First-principles data

## CoNa3O3 in P-1, #2
r2SCAN+U results
m*_DOS (electrons): 3.3 mₑ
effective density of states in the conduction band at 300 K: 1.5e+20 cm^-3
energy separation to the next conduction band of the same spin: 0.05 eV
effective mass of holes: 9.6 mₑ
mdh*: 13 mₑ
NV (300 K): 1.1e+21 cm^-3

## Ba5Mg2Sb5F in Cmcm
r2SCAN+rVV10 results
shortest Ba–F bond length: 2.65 Å
shortest Sb–Sb bond length: 2.82 Å
shortest Mg–Sb bond length: 2.90 Å
shortest Ba–Sb bond length: 3.47 Å

## Pa2SrCs2O7 in I4/mmm, #139
r2SCAN meta-GGA results
m*_DOS (electrons): 23 mₑ
effective density of states in the conduction band at 300 K: 2.8e+21 cm^-3
energy offset of the second conduction band from the first: 0.00 eV
effective mass of holes: 2.1 mₑ
mdh*: 3.2 mₑ
NV (300 K): 1.4e+20 cm^-3

## Cu2SrSiS4 in I-42m, #121, +2.4% (001) biaxial strain
r2SCAN meta-GGA results
total (electronic + ionic) dielectric constant: 10.7

## InBiCa2O6 in P2_1/c, #14
r2SCAN meta-GGA results
average second-order on-site IFC of Ca atoms: 120 N/m
average second-order on-site IFC of Bi atoms: 476 N/m
average second-order on-site IFC of In atoms: 259 N/m
average second-order on-site IFC of O atoms: 163 N/m

## δ′-dititanium nitride
PBEsol+DMFT results
max. long-lived d moment (PM state): 0.041 Bohr magnetons
maximum instantaneous local moment of a d shell: 1.558 Bohr magnetons
quasiparticle mass enhancement: 1.197

## LaZnF5 in C2/c
r2SCAN meta-GGA results
remark: without LO-TO splitting
highest phonon wavenumber at q = 0 (without LO–TO splitting): 512 cm^-1

## Rh4AsP in P4/mmm, #123
r2SCAN meta-GGA results
ε2 at 3 eV excluding the intraband (Drude) term: 8.2
ε2 at 5 eV excluding the intraband (Drude) term: 11